First-principles data

monoclinic La4GeAs2Se (space group No. 10); r2SCAN+rVV10; ρλ along the worst axis 133 ×10⁻¹⁶ Ω m²
rhombohedral Y3Pd2 (space group No. 148); r²SCAN; ρλ along the worst axis 31.0 ×10⁻¹⁶ Ω m²
Ca2Ir2InAl3 (space group Cm); r²SCAN; ρλ along the worst axis 39.9 ×10⁻¹⁶ Ω m²
tetragonal Sc2Mg2PtAuZn2 (space group No. 115); r²SCAN; ρλ along the worst axis 11.4 ×10⁻¹⁶ Ω m²
tetragonal Sr2Pt7AlP3 (space group No. 119); r²SCAN; ρλ along the worst axis 255 ×10⁻¹⁶ Ω m²
Zr2Au (space group C2/m); r²SCAN; ρλ along the worst axis 24.6 ×10⁻¹⁶ Ω m²
orthorhombic ZrNb2Ru5B2 (space group No. 65); r²SCAN; ρλ along the worst axis 55.2 ×10⁻¹⁶ Ω m²
hexagonal SmMn6Ge6 (space group No. 191); r²SCAN; ρλ along the worst axis 83.9 ×10⁻¹⁶ Ω m²
tetragonal MgPtZn2 (space group No. 139); r²SCAN; ρλ along the worst axis 16.0 ×10⁻¹⁶ Ω m²
Ba2Pd4InBi3 (space group P-4m2); r2SCAN+rVV10; ρλ along the worst axis 42.1 ×10⁻¹⁶ Ω m²
tetragonal Y3Ni2B2N3 (space group No. 139); r²SCAN; ρλ along the worst axis 42.3 ×10⁻¹⁶ Ω m²
hexagonal Sc3Mg3Pd2Au (space group No. 189); r²SCAN; ρλ along the worst axis 29.6 ×10⁻¹⁶ Ω m²